First-principles data

crystal  space group  system  functional  remark  result
Sr2B6O11  P2/c  -  r2SCAN+rVV10  -  static dielectric constant κ 4.5
Ta2Mo3  I4/mmm, no. 139  -  r2SCAN+D3(BJ)+SOC  -  electronic DOS in a window of about ±0.2 eV centered on the Fermi energy 0.516 states/eV per atom
Sr2InGaN  P21/m, no. 11  -  r2SCAN+rVV10  -  imaginary dielectric function ε_2 (interband only) at 0.5 eV 9.7; imaginary dielectric function ε_2 (interband only) at 0.75 eV 7.7; imaginary dielectric function ε_2 (interband only) at 1 eV 6.8; imaginary dielectric function ε_2 (interband only) at 1.25 eV 7.2; imaginary dielectric function ε_2 (interband only) at 1.5 eV 7.9; imaginary dielectric function ε_2 (interband only) at 2 eV 8.2
(110) ScPtNiSn surface  F-43m, no. 216  4.5 Å slab  r2SCAN+rVV10  -  E_vac − E_F 3.94 eV
RbMnPdCl6  Cm, no. 8  -  r2SCAN+U+rVV10  -  average spin moment per Mn atom including induced moments 5 Bohr magnetons
Ca2CuF8  C2/m  +3% biaxial strain in the (010) plane, other dimensions held  HSE06  -  largest on-site spin moment 0.575 Bohr magnetons
(100) SrTcO3 surface  C2/m, no. 12  18.2 Å slab  HSE06  -  calculated band-gap energy 1.53 eV
Na2GeSiS4  Pmn21  -  r2SCAN  -  electric field gradient (EFG) V_zz at sodium nuclei 0.48 ×10²¹ V/m²; EFG asymmetry parameter η at the Na site 0.76; absolute value of eQV_zz/h at the sodium nucleus 1.21 MHz; max. NQR freq. (Na) 0.662 MHz; electric field gradient (EFG) V_zz at germanium nuclei -14.5 ×10²¹ V/m²; EFG asymmetry parameter η at the Ge site 0.90
amorphous Si56Ge25Zn12Ti7 oxide  -  -  r2SCAN+rVV10  a learned potential made the glass; this method failed its lab check; its conductivities tend to be low  harmonic Allen-Feldman heat conductivity at 300 K 0.664 W/mK; thermal diffusivity D at T = 300 K 0.374 mm²/s
CdBeTe2  Cm  at 300 K  r2SCAN+rVV10  -  median mean free path of heat-carrying phonons 110 nm; thermal-conductivity-weighted median phonon group velocity 1.8 km s⁻¹; median phonon lifetime (heat-carrying modes) 58 ps
Ru5Ir3  Pmm2, no. 25  -  r2SCAN  -  imaginary dielectric function ε_2 (interband only) at 0.5 eV 112; imaginary dielectric function ε_2 (interband only) at 0.75 eV 63; imaginary dielectric function ε_2 (interband only) at 1 eV 44; imaginary dielectric function ε_2 (interband only) at 1.25 eV 41; imaginary dielectric function ε_2 (interband only) at 1.5 eV 42; imaginary dielectric function ε_2 (interband only) at 2 eV 46
YSc2Rh3  P4/mmm, no. 123  neutral point defect Sc(Y), cell size N_atoms = 24  HSE06  -  electronic DOS in a window of about ±0.4 eV centered on the Fermi energy 0.295 states/eV per atom
MnFe(PO4)2  Pmc21, no. 26  -  r2SCAN+U  -  formation energy from the elements -2.26 eV per atom
SrMgH4  Cmc21, no. 36  -  r2SCAN  signs depend on the cell's orientation  ionic contribution to the Pockels coefficient r33 -1.45 pm/V; ionic contribution to the Pockels coefficient r42 -1.36 pm/V; ionic contribution to the Pockels coefficient r13 -0.26 pm/V; ionic contribution to the Pockels coefficient r23 0.20 pm/V; ionic contribution to the Pockels coefficient r51 0.06 pm/V
LaNdZr2O7  Imma, no. 74  -  r2SCAN  -  d_NN(Zr–O) 2.10 Å; d_NN(Nd–O) 2.32 Å; d_NN(La–O) 2.34 Å
gallium arsenide  -  N(As)-V(As) pair  r2SCAN  N_As–v_As(-3) can rearrange into a lower defect; N_As–v_As can rearrange into a lower defect; at or just beyond a band edge in HSE06  (3-/1-) defect level above the top of the valence band 1.11 eV